| crystal | symmetry | case | theory | result |
|---|---|---|---|---|
| monoclinic MnSO3·3H2O(010) slab | - | top layer O (out of O2H), then H, H, OH (out of O2H) and S | r2SCAN+U+rVV10 | surface formation energy 0.5 J m-2 |
| hexagonal Ba-Pd-Au compound BaPd2Au3 | P6/mmm | - | r2SCAN | nearest-neighbour Pd–Au distance 2.79 angstrom; nearest-neighbour Ba–Pd distance 3.26 angstrom |